Computed values

[r²SCAN with HSE06 band edges] SnCuEr3S7 (space group P63), Sn antisite on the Er site: E_ZPL (electron capture, initial charge 0) = 1.69 eV, relaxation energy for electron capture in charge state 0 = 0.38 eV, average phonon energy for electron capture in charge state 0 = 27 meV, lower bound on the HR factor for electron capture at charge 0 = 14.2, classical barrier height E_b for radiationless electron capture at defect charge 0 = 1.12 eV, peak emission energy E_em for electron capture at charge 0 (if radiative) = 1.31 eV
[r²SCAN with HSE06 band edges] cristobalite-like boron orthophosphate, Si(B) defect: zero-phonon line energy E_ZPL for capture of a hole by the defect with charge -2 = 8.32 eV, relaxation energy E_rel (hole capture, initial charge -2) = 1.48 eV, mean energy of the phonons coupled to hole capture by a centre of charge -2 = 87 meV, classical activation barrier to radiationless hole capture at a centre of charge -2 = 7.95 eV, luminescence band maximum for radiative capture of a hole by the defect with charge -2 = 6.85 eV, emission bandwidth at 300 K for hole capture by a center of charge -2 = 0.87 eV
[r²SCAN+rVV10 with HSE06 band edges] magnesium telluride (space group F-43m), F(Te) defect: zero-phonon line energy E_ZPL for capture of a hole by the defect with charge 0 = 2.33 eV, relaxation energy E_rel (hole capture, initial charge 0) = 1.04 eV, mean energy of the phonons coupled to hole capture by a centre of charge 0 = 21 meV, HR factor S, lower limit (h⁺ capture, charge state 0) = 49.3, classical activation barrier to radiationless hole capture at a centre of charge 0 = 0.40 eV, luminescence band maximum for radiative capture of a hole by the defect with charge 0 = 1.29 eV
[r²SCAN with HSE06 band edges] yttrium vanadate (space group I41/amd), Mg(Y) defect: E_ZPL (electron capture, initial charge 0) = 3.46 eV, relaxation energy for electron capture in charge state 0 = 0.67 eV, average phonon energy for electron capture in charge state 0 = 70 meV, lower bound on the HR factor for electron capture at charge 0 = 9.6, classical barrier height E_b for radiationless electron capture at defect charge 0 = 2.91 eV, peak emission energy E_em for electron capture at charge 0 (if radiative) = 2.79 eV
[r²SCAN+rVV10 with HSE06 band edges] Sb2Te2S (space group R-3m), S(i) defect: E_ZPL (electron capture, initial charge +2) = 0.25 eV, relaxation energy for electron capture in charge state +2 = 0.28 eV
[r²SCAN with HSE06 band edges] NaCaSiO3(OH) (space group P21), O(i) defect (remark: further charges may be stable): zero-phonon line energy E_ZPL for capture of a hole by the defect with charge -1 = 3.29 eV, relaxation energy E_rel (hole capture, initial charge -1) = 3.02 eV
[r²SCAN with HSE06 band edges] TbSF (space group P4/nmm), Vac(Tb) defect (remark: further charges may be stable): E_ZPL (electron capture, initial charge -2) = 1.02 eV, relaxation energy for electron capture in charge state -2 = 0.60 eV, average phonon energy for electron capture in charge state -2 = 31 meV, lower bound on the HR factor for electron capture at charge -2 = 19.2, classical barrier height E_b for radiationless electron capture at defect charge -2 = 0.07 eV
[r²SCAN+rVV10 with HSE06 band edges] Mg2CdTe3 (space group Cc), Te(Cd) defect: zero-phonon line energy E_ZPL for capture of a hole by the defect with charge -1 = 1.81 eV, relaxation energy E_rel (hole capture, initial charge -1) = 0.86 eV, mean energy of the phonons coupled to hole capture by a centre of charge -1 = 12 meV, HR factor S, lower limit (h⁺ capture, charge state -1) = 70.0, classical activation barrier to radiationless hole capture at a centre of charge -1 = 0.26 eV, luminescence band maximum for radiative capture of a hole by the defect with charge -1 = 0.95 eV